Q: What does HSE06 hybrid DFT give for a substitutional beryllium impurity at the silicon site neighboring a hydrogen interstitial in 4H-silicon carbide?
A: The binding energy of the complex (energy released on pairing) for (Be$_{Si}$–H$_{i}$)[0] formed from Be$_{Si}$[−] + H$_{i}$[+] is 2.12 eV and the binding energy of the complex (energy released on pairing) for (Be$_{Si}$–H$_{i}$)[−] formed from Be$_{Si}$[2−] + H$_{i}$[+] is 3.02 eV.

Task: estimate the r2SCAN meta-GGA result for a substitutional carbon impurity at the oxygen site neighboring a substitutional titanium impurity at the zirconium site in monoclinic zirconia (remark: the host may rearrange around C_O(+4)).
Answer: binding energy of the complex (energy released on pairing) for (C$_{O}$–Ti$_{Zr}$)[4+] formed from C$_{O}$[4+] + Ti$_{Zr}$[0] 0.80 eV

Task: estimate the r2SCAN meta-GGA result for a substitutional magnesium impurity at the gallium site neighboring a substitutional silicon impurity at the gallium site in zinc-blende gallium arsenide.
Answer: binding energy of the complex (energy released on pairing) for (Mg$_{Ga}$–Si$_{Ga}$)[0] formed from Mg$_{Ga}$[−] + Si$_{Ga}$[+] 0.31 eV

Task: estimate the r2SCAN meta-GGA result for Ti on Hf's site next to a vacancy of Hf in HfO2 (Pca21) (remark: Ti_Hf–v_Hf(-4) may not be converged; Ti_Hf–v_Hf can rearrange into a lower defect; v_Hf(-4) may not be converged; v_Hf can rearrange into a lower defect).
Answer: binding energy of the complex (energy released on pairing) for (Ti$_{Hf}$–V$_{Hf}$)[4−] formed from Ti$_{Hf}$[0] + V$_{Hf}$[4−] 0.50 eV

Q: What does HSE06 hybrid DFT give for a substitutional beryllium impurity at the indium site neighboring a substitutional carbon impurity at the phosphorus site in cubic indium phosphide (F-43m, cubic) (remark: Be_In–C_P(+3) has rearranged away from the named sites)?
A: The binding energy of the complex (energy released on pairing) for (Be$_{In}$–C$_{P}$)[3+] formed from Be$_{In}$[−] + C$_{P}$[−] + 5 h⁺ is 0.84 eV.

Task: estimate the r2SCAN meta-GGA result for an yttrium-site vacancy neighboring a hydrogen interstitial in cubic yttrium oxide (Ia-3, cubic).
Answer: binding energy of the complex (energy released on pairing) for (V$_{Y}$–H$_{i}$)[2−] formed from V$_{Y}$[3−] + H$_{i}$[+] 2.00 eV and binding energy of the complex (energy released on pairing) for (V$_{Y}$–H$_{i}$)[4−] formed from V$_{Y}$[3−] + H$_{i}$[−] -0.90 eV

Task: estimate the PBE0 result for a substitutional tungsten impurity at the indium site neighboring a gallium-site vacancy in monoclinic IGZO (P2/m, monoclinic) (ordered arrangement of the alloy atoms) (remark: W_In–v_Ga can rearrange into a lower defect; W_In(+3) may not be converged; v_Ga(-1) can rearrange into a lower defect; v_Ga can rearrange into a lower defect).
Answer: binding energy of the complex (energy released on pairing) for (W$_{In}$–V$_{Ga}$)[2+] formed from W$_{In}$[3+] + V$_{Ga}$[−] 1.62 eV

Q: What does r2SCAN meta-GGA give for a substitutional strontium impurity at the hafnium site neighboring a substitutional tungsten impurity at the hafnium site in HZO (Pc, monoclinic) (ordered arrangement of the alloy atoms) (remark: some electrons of Sr_Hf–W_Hf(-6) may be the host's own; Sr_Hf–W_Hf(-6) may not be converged; some electrons of W_Hf(-4) may be the host's own)?
A: The binding energy of the complex (energy released on pairing) for (Sr$_{Hf}$–W$_{Hf}$)[6−] formed from Sr$_{Hf}$[2−] + W$_{Hf}$[4−] is -0.49 eV.

Q: What does HSE06 hybrid DFT give for Al on Ga's site next to P on N's site in wurtzite GaN (P63mc)?
A: The binding energy of the complex (energy released on pairing) for Fermi energy at the valence band edge is -0.20 eV, the binding energy of the complex (energy released on pairing) for Fermi energy at mid-gap is -0.23 eV, the binding energy of the complex (energy released on pairing) for Fermi energy at the conduction band edge is -0.23 eV and the binding energy of the complex (energy released on pairing) for neutral defects is -0.23 eV.

Task: estimate the r2SCAN meta-GGA result for a substitutional nitrogen impurity at the oxygen site neighboring a substitutional nitrogen impurity at the oxygen site in bixbyite scandium oxide (remark: the host may rearrange around N_O–N_O(+4)).
Answer: binding energy of the complex (energy released on pairing) for (N$_{O}$–N$_{O}$)[4+] formed from N$_{O}$[2+] + N$_{O}$[2+] 3.04 eV

Q: What does r2SCAN meta-GGA give for a substitutional carbon impurity at the silicon site neighboring a silicon-site vacancy in beta-silicon nitride (remark: C_Si–v_Si(-4) may not be converged; C_Si–v_Si can rearrange into a lower defect; v_Si(-4) may not be converged; v_Si can rearrange into a lower defect)?
A: The binding energy of the complex (energy released on pairing) for (C$_{Si}$–V$_{Si}$)[4−] formed from C$_{Si}$[0] + V$_{Si}$[4−] is 1.02 eV.

Q: What does PBE0 give for an oxygen-site vacancy neighboring a hydrogen interstitial in quartz-type germanium dioxide (remark: the host may rearrange around H_i(-1))?
A: The binding energy of the complex (energy released on pairing) for (V$_{O}$–H$_{i}$)[−] formed from V$_{O}$[0] + H$_{i}$[−] is 0.48 eV.

Q: What does PBE0 give for a substitutional fluorine impurity at the oxygen site neighboring a zinc-site vacancy in wurtzite zinc oxide?
A: The binding energy of the complex (energy released on pairing) for (F$_{O}$–V$_{Zn}$)[+] formed from F$_{O}$[+] + V$_{Zn}$[0] is 0.95 eV, the binding energy of the complex (energy released on pairing) for (F$_{O}$–V$_{Zn}$)[0] formed from F$_{O}$[+] + V$_{Zn}$[−] is 1.33 eV and the binding energy of the complex (energy released on pairing) for (F$_{O}$–V$_{Zn}$)[−] formed from F$_{O}$[+] + V$_{Zn}$[2−] is 1.66 eV.

Task: estimate the HSE06 hybrid DFT result for Te on As's site next to interstitial H in CuAu-I ordered InGaAs2 (P-4m2) (an ordered alloy).
Answer: binding energy of the complex (energy released on pairing) for Fermi energy at the valence band edge -0.38 eV

Q: What does HSE06 hybrid DFT give for N on O's site next to a vacancy of Mg in MgO (Fm-3m) (remark: N_O–v_Mg can rearrange into a lower defect)?
A: The binding energy of the complex (energy released on pairing) for (N$_{O}$–V$_{Mg}$)[+] formed from N$_{O}$[+] + V$_{Mg}$[0] is 3.70 eV, the binding energy of the complex (energy released on pairing) for (N$_{O}$–V$_{Mg}$)[−] formed from N$_{O}$[+] + V$_{Mg}$[2−] is 1.49 eV, the binding energy of the complex (energy released on pairing) for (N$_{O}$–V$_{Mg}$)[2−] formed from N$_{O}$[0] + V$_{Mg}$[2−] is 0.31 eV and the binding energy of the complex (energy released on pairing) for (N$_{O}$–V$_{Mg}$)[3−] formed from N$_{O}$[−] + V$_{Mg}$[2−] is -1.63 eV.

Q: What does HSE06 hybrid DFT give for Si on Al's site next to a vacancy of O in alpha-Al2O3 (R-3c) (remark: Si_Al–v_O can rearrange into a lower defect)?
A: The binding energy of the complex (energy released on pairing) for (Si$_{Al}$–V$_{O}$)[3+] formed from Si$_{Al}$[+] + V$_{O}$[2+] is -0.81 eV, the binding energy of the complex (energy released on pairing) for (Si$_{Al}$–V$_{O}$)[2+] formed from Si$_{Al}$[+] + V$_{O}$[+] is -0.42 eV, the binding energy of the complex (energy released on pairing) for (Si$_{Al}$–V$_{O}$)[+] formed from Si$_{Al}$[+] + V$_{O}$[0] is 0.25 eV and the binding energy of the complex (energy released on pairing) for (Si$_{Al}$–V$_{O}$)[−] formed from Si$_{Al}$[−] + V$_{O}$[0] is 1.76 eV.

Task: estimate the HSE06 hybrid DFT result for a substitutional fluorine impurity at the oxygen site neighboring an oxygen-site vacancy in rutile (titanium dioxide) (remark: sensitive to the host's soft mode).
Answer: binding energy of the complex (energy released on pairing) for Fermi level at the host's own trapped electron's level -0.11 eV and binding energy of the complex (energy released on pairing) for neutral defects -0.11 eV

Q: What does PBE0 give for Ti on Al's site next to interstitial H in wurtzite AlN (P63mc)?
A: The binding energy of the complex (energy released on pairing) for (Ti$_{Al}$–H$_{i}$)[2+] formed from Ti$_{Al}$[+] + H$_{i}$[+] is -0.59 eV, the binding energy of the complex (energy released on pairing) for (Ti$_{Al}$–H$_{i}$)[0] formed from Ti$_{Al}$[+] + H$_{i}$[−] is 1.33 eV, the binding energy of the complex (energy released on pairing) for (Ti$_{Al}$–H$_{i}$)[−] formed from Ti$_{Al}$[0] + H$_{i}$[−] is 0.73 eV and the binding energy of the complex (energy released on pairing) for (Ti$_{Al}$–H$_{i}$)[2−] formed from Ti$_{Al}$[−] + H$_{i}$[−] is 0.09 eV.

Task: estimate the r2SCAN meta-GGA result for Be on Ga's site next to interstitial Ga in β-Ga2O3 (C2/m) (remark: Be_Ga–Ga_i(+2) has rearranged away from the named sites).
Answer: binding energy of the complex (energy released on pairing) for (Be$_{Ga}$–Ga$_{i}$)[2+] formed from Be$_{Ga}$[−] + Ga$_{i}$[3+] 2.98 eV

Q: What does HSE06 hybrid DFT give for a substitutional phosphorus impurity at the silicon site neighboring a silicon-site vacancy in tetragonal zirconium silicate (I4$_{1}$/amd, tetragonal) (remark: P_Si–v_Si can rearrange into a lower defect; some electrons of P_Si(-3) may be the host's own; v_Si can rearrange into a lower defect)?
A: The binding energy of the complex (energy released on pairing) for Fermi level at the host's own trapped electron's level is -0.73 eV.

Q: What does HSE06 hybrid DFT give for a vacancy neighboring a lithium interstitial in diamond-cubic germanium (Fd-3m, cubic) (remark: the atom fills the vacancy)?
A: The binding energy of the complex (energy released on pairing) for Fermi energy at the valence band edge is 0.55 eV, the binding energy of the complex (energy released on pairing) for Fermi energy at mid-gap is 1.05 eV, the binding energy of the complex (energy released on pairing) for Fermi energy at the conduction band edge is 1.51 eV and the binding energy of the complex (energy released on pairing) for neutral defects is 1.30 eV.

Task: estimate the r2SCAN meta-GGA result for a substitutional carbon atom neighboring a nitrogen interstitial in diamond cubic silicon.
Answer: binding energy of the complex (energy released on pairing) for (C$_{Si}$–N$_{i}$)[+] formed from C$_{Si}$[0] + N$_{i}$[+] 0.75 eV, binding energy of the complex (energy released on pairing) for (C$_{Si}$–N$_{i}$)[0] formed from C$_{Si}$[0] + N$_{i}$[0] 0.82 eV and binding energy of the complex (energy released on pairing) for (C$_{Si}$–N$_{i}$)[−] formed from C$_{Si}$[0] + N$_{i}$[−] 0.72 eV

Task: estimate the r2SCAN meta-GGA result for a substitutional germanium impurity at the silicon site neighboring a substitutional hafnium impurity at the silicon site in quartz (silica) (P3$_{2}$21, trigonal).
Answer: binding energy of the complex (energy released on pairing) for (Ge$_{Si}$–Hf$_{Si}$)[0] formed from Ge$_{Si}$[0] + Hf$_{Si}$[0] -0.05 eV

Task: estimate the HSE06 hybrid DFT result for Nb on Sn's site next to Sb on Sn's site in rutile SnO2 (P42/mnm).
Answer: binding energy of the complex (energy released on pairing) for (Nb$_{Sn}$–Sb$_{Sn}$)[2+] formed from Nb$_{Sn}$[+] + Sb$_{Sn}$[+] -0.30 eV and binding energy of the complex (energy released on pairing) for (Nb$_{Sn}$–Sb$_{Sn}$)[+] formed from Nb$_{Sn}$[+] + Sb$_{Sn}$[+] + e⁻ -0.23 eV